Nb6RuPd (space group Pm-3) was studied in r2SCAN (remark: −3.27 eV and −3.09 eV on other faces), where its adsorption energy E_ads of O at the r2SCAN level equals -2.459 eV.